DFT results

| crystal | symmetry | method | hydrostatic bulk modulus [GPa] |
|---|---|---|---|
| Ba4Mo3O10 | C2/m | r²SCAN+U | 144 |